Calculated properties

- As1 Cu1 Mn1 (P-62m): r2SCAN net magnetic moment per formula unit 0.00 μB
- Ac1 Ge3 Ra1 (I-42d): HSE06 net magnetic moment per formula unit 0.00 μB
- Al1 H6 Pr1 (R-3m): TASK (remark: other calculations of this phase find no net moment) net magnetic moment per formula unit 2.0 μB
- N4 Sc5 (C2/m): r2SCAN net magnetic moment per formula unit 0.00 μB
- Au2 In1 K2 (Immm): r2SCAN net magnetic moment per formula unit 0.00 μB
- Ba2 La2 O5 (Pbam): r2SCAN net magnetic moment per formula unit 0.00 μB
- Co3 S5 Ti1 (P-6m2): r2SCAN+rVV10 net magnetic moment per formula unit 0.00 μB
- Fe1 Ge1 Sc1 (P-62m): PW91 (remark: other calculations of this phase find no net moment) net magnetic moment per formula unit 1.48 μB
- Au1 Cl4 Cu1 (C2/c): optB86b-vdW net magnetic moment per formula unit 0.00 μB
- Cu1 Mg2 Pt1 (Fm-3m): r2SCAN+rVV10 net magnetic moment per formula unit 0.00 μB
- Au2 H1 La2 O6 (P1): r2SCAN net magnetic moment per formula unit 0.00 μB
- Bi1 Ca2 O6 Os1 (R-3): LMBJ (remark: another spin order may be lower) net magnetic moment per formula unit 3.0 μB
- Be2 Mg1 Se3 (Cc): HSE06 net magnetic moment per formula unit 0.00 μB
- Gd5 O24 Y11 (P1): r2SCAN net magnetic moment per formula unit 7.00 μB
- Al1 Er2 Ni2 (Immm): r2SCAN (remark: 4f moments left out) net magnetic moment per formula unit 0.00 μB
- Al1 O6 Te1 Y1 (P-31c): r2SCAN net magnetic moment per formula unit 0.00 μB
- Co1 Cs1 H5 Rb1 (P21/m): r2SCAN net magnetic moment per formula unit 0.00 μB
- BeAl2O4 (Fd-3m): HSEsol net magnetic moment per formula unit 0.00 μB
- MgFe2O4 (Imma): PBE+U net magnetic moment per formula unit 0.00 μB
- Bi2 Cr1 Cu1 O6 (C2/m): SOGGA (remark: another spin order may be lower) net magnetic moment per formula unit 1.00 μB
- Eu1 Rh6 Sb4 (P-6m2): r2SCAN (remark: the magnetic order is undecided) net magnetic moment per formula unit 0.00 μB
- Ba1 Be1 O2 (Cmce): r2SCAN net magnetic moment per formula unit 0.00 μB
- Al1 Fe6 Si1 (P4/mmm): r2SCAN net magnetic moment per formula unit 14.47 μB
- La3 N1 Te1 (Cmcm): r2SCAN+rVV10 net magnetic moment per formula unit 0.00 μB
- Zn2CoMnO4 (Pm): r2SCAN+U net magnetic moment per formula unit 0.00 μB
- Mg3In6Te8 (P-3m1): r2SCAN+rVV10 net magnetic moment per formula unit 0.00 μB
- Eu1 La1 O8 V2 (I-4m2): PBEsol (remark: another spin order may be lower) net magnetic moment per formula unit 6.0 μB
- O2 Ti2 Zr1 (Cmmm): r2SCAN net magnetic moment per formula unit 0.00 μB
- Bi1 Mg1 Rb1 (P4/nmm): r2SCAN+rVV10 net magnetic moment per formula unit 0.00 μB
- K1 Pd1 Pu2 S4 (Cmcm): r2SCAN net magnetic moment per formula unit 9.03 μB
- Cs1 I4 Tl1 (I-4): PBE net magnetic moment per formula unit 0.00 μB
- Cu4 Si2 Y1 (P42/mnm): r2SCAN net magnetic moment per formula unit 0.00 μB